Calculated properties

[WC] MgSiPAs (I2_12_12_1): unit cell volume = 352.2 Å³, number of atoms in the cell = 16
[MACE-MPA-0 (machine-learned potential)] In2Al3NSb4 (R3m): unit cell volume (hexagonal axes) = 843.6 Å³, number of atoms in the cell = 30, volume per atom = 28.12 Å³
[AM05] BC2N (Pmm2): conventional cell volume (4 atoms) = 23.29 Å³, volume per atom = 5.823 Å³
[GGA-PBEsol] K4NiSb2S8 (P-1): unit cell volume = 417.2 Å³, number of atoms in the cell = 15
[r²SCAN] K5Cu7P4 (P-3m1): unit-cell volume = 381.3 Å³, number of formula units Z = 1, volume per atom = 23.83 Å³
[r²SCAN] Cs2HgCl4 (P2_1/c): cell volume (28 atoms) = 1019 Å³
[PET-MAD-S 1.6+D3(BJ) (machine-learned potential)] 3C-SiC (F-43m): volume of the conventional unit cell = 81.89 Å³, number of formula units Z = 4
[r²SCAN] Sr2MnPt3As4 (P-4m2): unit cell volume = 201.4 Å³, number of atoms in the cell = 10
[GGA-PBEsol] In2Si2O7 (P2_1/c): cell volume = 262.7 Å³, number of formula units Z = 2
[GGA-PBEsol] In4NPAs2 (P-42m): volume of the unit cell = 190.4 Å³, number of formula units Z = 1
[HSE] SrAg2SiSSe3 (P1): volume of the conventional unit cell = 197.1 Å³, number of formula units Z = 1
[PET-OMAD-S (machine-learned potential)] CuI (Cmcm): unit cell volume (8 atoms) = 187.8 Å³, volume per atom = 23.47 Å³
[HSE] Zn2SnS4 (I-42m): unit-cell volume = 321.9 Å³, number of atoms in the cell = 14
[r²SCAN] inverse spinel MgIn2O4 (Imma): volume of the conventional unit cell (Z = 4) = 350.3 Å³
[r²SCAN] Fe3Sn6Sb (C2/m): cell volume (Z = 4) = 841.6 Å³
[GGA-PBEsol] RuCuAl4 (P4/mmm): cell volume = 98.17 Å³, number of formula units Z = 1
[r²SCAN] ZnTe: volume of the unit cell (Z = 4) = 228.4 Å³, volume per atom = 28.54 Å³
[r²SCAN] CaTe2O7 (P3121): cell volume (60 atoms) = 792.6 Å³, volume per atom = 13.21 Å³
[r2SCAN+D4] PtAg2H2 (Cmcm): cell volume (Z = 4) = 241.2 Å³
[r2SCAN+rVV10] ScAgCuSn (F-43m): unit cell volume (16 atoms) = 281.8 Å³
[GGA-PBE] La2IrAg (Fm-3m): unit-cell volume = 402.7 Å³, number of atoms in the cell = 16
[PBE+U] CaFe3O4 (R-3c): cell volume (hexagonal axes, Z = 6) = 585.1 Å³
[PET-OMat-S (machine-learned potential)] MgCdHg3Te5 (Imm2): unit cell volume = 726.5 Å³, number of formula units Z = 2, volume per atom = 36.33 Å³
[LDA] SnGeSi2O8 (Cmm2): unit-cell volume = 218.9 Å³, number of atoms in the cell = 24